First-principles data

Mg1 Na1 P1 (#129) was studied in r2SCAN meta-GGA, where its calculated band gap equals 2.30 eV.
Within r2SCAN meta-GGA, GdBiCu2O2S2 (P4mm) is found to have a number of electrons in occupied 3p states per S atom of 4.9 and a VBM-referenced center of mass of the occupied S 3p partial DOS of -3.76 eV.
ordered AlP₀.₇₅Sb₀.₂₅ (#156) (cell parameters taken from Ga₄P₃Sb) was studied in GFN1-xTB (tight binding), where its lowest optical phonon frequency at Γ (imaginary shown as negative) equals 38.86 cm-1.
Within r2SCAN meta-GGA, Cl1 O4 Rb1 (#121) (cell parameters taken from KO₄Cl) is found to have a mean nearest-neighbour distance of 1.665 Å and a mean distance between the rubidium site and the 8 closest atoms of 2.820 Å.
Within r2SCAN meta-GGA, Sc2GeO5 (C2/c) (at 600 K) is found to have a frequency ω at which the normalized cumulative κL of 100 nm grains reaches 50% of 81 cm-1 and a frequency ω at which the normalized cumulative κL of 100 nm grains reaches 90% of 216 cm-1.
Within r2SCAN meta-GGA, Ag5 Al5 Ca2 (#47) is found to have a heat of formation of -0.29 eV per atom.
Ga5N2P2As (R3m) was studied in TM (remark: doubtful: it includes the strain energy of another functional's geometry), where its heat of formation equals -0.16 eV per atom.
Ca3Ag2Zn2P4 (P-3m1) was studied in r2SCAN meta-GGA, where its magnetic moment per atom equals 0.00 μ_B/atom.
Au1 Hf2 In1 (#123) was studied in r2SCAN meta-GGA, where its D(EF) equals 0.65 per eV per atom.
The (001) surface of Ba2Ca2Bi2O (I4/mmm) (ending in Ba over Bi, from the bulk band edges) was studied in HSE06 hybrid DFT, where its CBM depth below vacuum equals 2.05 eV.
Within PBEsol+D3(BJ), a slab cut parallel to the (100) plane of Al1 Mg2 Zn2 (~13 Å thick, indexed on the ordered crystal's axes) is found to have a vacuum work function of 3.83 eV.
Within r2SCAN meta-GGA, Al2 Ga1 In5 O12 (#1) (biaxially strained by +3% in the (100) plane) is found to have a relative change in the (100) interplanar spacing of -2.840 %.
Within HSE06 hybrid DFT, Ga on Cd's site in CdGaPS (R3m) is found to have an E(0/+) - E_VBM of 2.11 eV and a donor ionization energy (0/+) of 0.02 eV.
Within r2SCAN+rVV10, RbNa2LiCl4 (Cmcm) is found to have a heat of formation of -2.16 eV per atom.
Within r2SCANh, B2 Hf1 Ni1 O6 (#148) is found to have a volume per atom of 9.6 Å³/atom.
Within r2SCAN meta-GGA, anti-CdI2-type Ti₂O is found to have a √⟨u²⟩ per Cartesian component for Ti at 298 K of 0.058 Å and a √⟨u²⟩ per Cartesian component for O at 298 K of 0.065 Å.
Within r2SCAN meta-GGA, Cs2 In2 O16 Te6 (#2) is found to have an average QTAIM charge of Cs of 0.91 e, an average QTAIM charge of In of 2.05 e, an average QTAIM charge of Te of 2.32 e and an average QTAIM charge of O of -1.24 e.
Au2 Pt1 Zn2 (#65) was studied in r2SCAN meta-GGA, where its D(EF) equals 0.21 per eV per atom.
Mg2 Na3 O16 P5 (#13) was studied in r2SCAN meta-GGA, where its energy above the convex hull equals 0.0 meV/atom, its cohesive energy Ec equals 5.22 eV per atom and its density equals 2.66 g/cm³.
Holes in tetragonal BiOBr (P4/nmm) was studied in HSE06 with spin–orbit coupling, where its (PF/τ)_max (300 K) equals 27 ×10¹⁰ W/(m K² s), its (PF/τ)_max (600 K) equals 57 ×10¹⁰ W/(m K² s) and its (PF/τ)_max (900 K) equals 75 ×10¹⁰ W/(m K² s).
Within PBE0, the (Ti_Al + Si_Al) complex in alpha-Al₂O₃ (#167) is found to have an E(+/2+) - E_VBM of 3.97 eV, an E(0/+) - E_VBM of 6.19 eV, an acceptor ionization energy (−/0) of 7.53 eV, an E(2−/−) - E_VBM of 7.66 eV, an E(3−/2−) - E_VBM of 8.43 eV and an E(4−/3−) - E_VBM of 8.45 eV.
Within HSE06 fit to orders, Monte Carlo, O20 Tc3 Ti7 (#109) (transition: Néel) is found to have a T_N from exchange constants fitted to HSE06 energies of spin configurations of 51 K.
C16H8F6O6S2 (P-1) was studied in r2SCAN+rVV10, where its calculated band gap equals 1.96 eV.
Experimentally, HgIn2Te4 (I-42m) has a band gap of 0.9 eV (defect stannite, single crystal, 300 K, direct, E perpendicular to c, electroreflectance). defect stannite HgIn₂Te₄ (geometry from r2SCAN plus rVV10 nonlocal correlation) was studied in r2SCAN+rVV10 with independent particles and G0W0's gap, where absorption reaches 1 per μm, where its calculated optical band gap energy equals 1.40 eV.